Computed values

* B2K3O6Sc (space group P-3m1): r²SCAN n(K 3p) per atom summed over filled states 5.9, occupied K 3p band centre relative to the VBM -12.48 eV, n(Sc 3d) per atom summed over filled states 1.2, occupied Sc 3d band centre relative to the VBM -3.36 eV, n(B 2p) per atom summed over filled states 1.1, occupied B 2p band centre relative to the VBM -4.40 eV
* CdCu2Te4Ti (space group P-42m), temperature: 600, bands: hse06, carriers: holes, doping: 19: r2SCAN's bands fitted to HSE06's (with spin-orbit coupling) input bandgap (HSE06+SOC) 1.01 eV
* CoSeO4·H2O (space group C2/c): r2SCAN+U (remark: without LO-TO splitting) highest-frequency Γ mode without LO–TO splitting 3332 1/cm
* FOY (space group Pnma), evaluated at temperature T = 300 K: r²SCAN frequency below which phonons contribute 50% of κ_L in 100 nm grains 120 1/cm, frequency below which phonons contribute 90% of κ_L in 100 nm grains 274 1/cm
* AgAsCs2 (space group Cmcm), neutral V_{Ag} center, 32-atom host supercell, chemical potentials taken from the elemental phases: r²SCAN defect formation enthalpy ΔH_f 1.3 eV
* AcFe2Ge2 (space group C2/m): r2SCAN+DMFT at 600 K with a fixed double counting magnetic-ion character at the poorer band edge in DMFT, set to 0 if gapless or if a wide band determines the gap 0.00 %
* CaCe2I6 (space group C2/m): r2SCAN+rVV10 E_above_hull 14 meV/atom, energy of cohesion 3.82 eV per atom, ρ_calc 4.94 g/cc
* Co2GaMg3 (space group Fd-3m): r2SCAN + SOC μ₀M_spin 0.14 T
* Au3Ge4La2Ti (space group P-4m2): r²SCAN Fermi-level DOS projected onto La 5d orbitals (per eV per La atom) 0.62, Fermi-level DOS projected onto La 4f orbitals (per eV per La atom) 0.078, Fermi-level DOS projected onto Ti 3d orbitals (per eV per Ti atom) 1.35, Fermi-level DOS projected onto Au 5d orbitals (per eV per Au atom) 0.089, Fermi-level DOS projected onto Ge 4s orbitals (per eV per Ge atom) 0.027, Fermi-level DOS projected onto Ge 4p orbitals (per eV per Ge atom) 0.19
* Al2Cu2NiPdTi2 (space group P-4m2): r²SCAN wavelength of the dip in reflectivity 420 nm, reflectivity at the dip wavelength 40 %
* LaNiRhSnP (space group P4/nmm): r²SCAN ε_2^inter(3 eV) 13, ε_2^inter(5 eV) 10
* Pt2Si2Sm (space group P4/nmm), (101) face, a half layer of Sm termination above PtSi: r²SCAN azimuthally averaged tensile surface stress 1.4 N/m
* Mg2PPd6 (space group Immm): r²SCAN (remark: elastically unstable) stiffness coefficient c44 -2.6 GPa, stiffness coefficient c55 -1.4 GPa, stiffness coefficient c66 38.6 GPa
* Al1.75As0.25O3 (space group R-3c), random alloy: HSE calculated electronic band gap E_g with SOC included 4.12 eV
* MoO3 (space group P6_3): r²SCAN ε(0) 16 [expt.: MoO3 (phase not stated): static permittivity = 12 (77 K, at 10 kHz)]
* Er3Ga8Ir3 (space group Immm): r²SCAN real part ε_1 of the complex permittivity for 633 nm light 6.9, imaginary part of the dielectric constant at a wavelength of 633 nm 20
* AgPdTe4 (space group P2/m): r2SCAN+rVV10 mean Ag Bader volume 19.9 Å3, mean Pd Bader volume 18.5 Å3, mean Te Bader volume 28.7 Å3
* Ca2IrNiO6 (space group P2_1/c): HSE largest sphere-integrated Ni moment magnitude 1.69 μB, largest sphere-integrated Ir moment magnitude 1.22 μB, largest sphere-integrated O moment magnitude 0.20 μB
* Ca2IrPdZn (space group Imm2), (100) face, 6.2 Å thick film: HSE (remark: doubtful) average DOS within approximately ±0.2 eV of the Fermi level 0.393 states/eV per atom
* Al5P3S3 (space group Pmm2), holes: HSE06 + SOC maximum PF/τ at 300 K 12 ×10¹⁰ W/(m K² s), maximum PF/τ at 600 K 21 ×10¹⁰ W/(m K² s), maximum PF/τ at 900 K 27 ×10¹⁰ W/(m K² s)
* ordered Cd0.5Zn0.5Se (space group C2), Bi_{Se} center (next to 1 Cd and 3 Zn), site fraction 1/18: r²SCAN a 5.898 Å, unit-cell edge length b 17.83 Å, lattice parameter c 5.955 Å, average nearest-neighbor distance at the 4-coordinate dopant site 2.707 Å, lattice volume change on a per-atom basis 1.800 %
* AsBiMg2O6 (space group R3): HSEsol calculated minimum direct band gap 4.005 eV, directionally averaged hole effective mass (harmonic mean) 2.073 m0
* CuTe2Y (space group P3m1): r²SCAN E_form -1.1 eV per atom
* BaBr8MnSn2 (space group P-1): HSE calculated energy gap 3.7 eV